{"compound": "ZnSiSbP", "space_group": "No. 24", "method": "HSE06", "cell volume V [Å³]": 368.4, "number of atoms in the cell": 16}
{"compound": "Mg2PbSe2S", "space_group": "C2/m", "method": "MACE-MPA-0+D3(BJ) (machine-learned potential)", "cell volume V (Z = 2) [Å³]": 262.2}
{"compound": "YNaSSe", "space_group": "No. 65", "method": "MACE-MPA-0 (machine-learned potential)", "cell volume V (16 atoms) [Å³]": 389.4, "volume per atom [Å³]": 24.34}
{"compound": "Sr2HfSnO6", "space_group": "P4/mmm", "method": "SevenNet-l3i5 (machine-learned potential)", "cell volume V [Å³]": 140.5, "number of atoms in the cell": 10, "volume per atom [Å³]": 14.05}
{"compound": "Li2Ga3", "space_group": "R-3m", "method": "r²SCAN", "cell volume V (hexagonal axes) [Å³]": 240.6, "number of atoms in the cell": 15, "volume per atom [Å³]": 16.04}
{"compound": "B3NP2", "space_group": "Imm2", "method": "PBEsol", "cell volume V (Z = 2) [Å³]": 114.2}
{"compound": "KY18Cu5Si6S42", "space_group": "R3", "method": "r2SCANh", "cell volume V (hexagonal axes) [Å³]": 4398, "number of formula units Z": 3}
{"compound": "Cu₃TaAs₂I₂", "space_group": "No. 8", "method": "PET-OMat-S (machine-learned potential)", "cell volume V [Å³]": 812.9, "number of formula units Z": 4, "volume per atom [Å³]": 25.40}